DFT results

At the r²SCAN level, KSb5O12 (Cm) shows a total spin moment of 0.00 μB/formula unit.
According to r²SCAN+rVV10, NaBaInAs2 (I-4m2) has a magnetic moment of 0.00 μB/formula unit.
According to vdW-DF3-opt2, HfTe5 (Cmcm) has a magnetic moment of 0.00 μB per formula unit.
According to r²SCAN+rVV10, CaB6N6H2 (P3) has a net magnetic moment of 0.00 μB/formula unit.
At the r²SCAN level, La3NiGe2 (Pnma) (remark: the magnetic order is undecided) shows a total magnetic moment of 0.91 μB per formula unit.
At the r²SCAN level, YbZnGaH (P4/nmm) shows a total magnetic moment of 0.00 μB/formula unit.
According to r²SCAN+U, Ca2AgNi2V2O8(AsO4) (P21/c) (remark: the magnetic order is undecided) has a net moment per formula unit of 0.00 μB.
At the r²SCAN+rVV10 level, kesterite Ag2ZnSnTe4 shows a net magnetic moment of 0.00 μB/formula unit.
According to r²SCAN, cubic SrMoO3 has a total magnetic moment per formula unit of 0.00 μB.
According to LAK, CaCl2-type VO2 (remark: another spin order may be lower) has a magnetic moment of 1.00 μB per formula unit.
According to r²SCAN, Sr3CdIrO6 (R-3c) (remark: the magnetic order is undecided) has a total magnetic moment per formula unit of 1.00 μB.
At the r²SCAN+rVV10 level, Rb2NaInBi2 (Ibam) shows a total spin moment per formula unit of 0.00 μB.